{"compound": "Si3CGe2", "space_group": "P3m1", "method": "DFT (r2SCAN)", "electronic density of states near the Fermi level (within about 0.4 eV) [states/eV per atom]": 0.111}
{"compound": "ReNClF4", "space_group": "P-1", "method": "r2SCAN+rVV10", "calculated energy band gap [eV]": 1.01}
{"compound": "AgCs6SbTe", "space_group": "P-6", "method": "r2SCAN+rVV10", "atomic volume [Å3/atom]": 52.2}
{"compound": "P-doped ZnTe (10^18.5 cm⁻³) grown at 1000 °C with an anion share of 0.1", "method": "r2SCAN", "log₁₀ of the hole density in cm⁻³": 18.40, "decimal logarithm of the compensation charge density in cm⁻³": 13.57, "log₁₀ solid solubility (cm⁻³)": 20.43, "solute supersaturation Δμ [eV]": -1.04}
{"compound": "ordered Au2Te0.3S0.7", "space_group": "P1", "method": "HSEsol", "atomic volume [Å3/atom]": 25.6}
{"compound": "Pt4LuY3Sb4", "space_group": "P-43m", "method": "DFT (LDA)", "m_e* [m_0]": 0.06}
{"compound": "GaBAs2", "space_group": "P-4m2", "system": "uniaxial [110] strain of -2.4%", "method": "SCAN", "atomic volume [Å3/atom]": 17.6}
{"compound": "Zn2CdS2Te", "space_group": "P3m1", "method": "PET-OMAD-S (machine-learned potential)", "atomic volume [Å3/atom]": 23.9}